Simulation summary

tetragonal KNbO3 (P4mm); LMBJ; calculated electronic band gap 2.5 eV
trigonal Cs2La2TeS3 (P3m1); r2SCAN+rVV10; energy above the hull (EAH) 20 meV per atom; E_coh 4.79 eV per atom; calculated density 4.61 g cm⁻³; spin-orbit-corrected formation energy per atom -2.066 eV per atom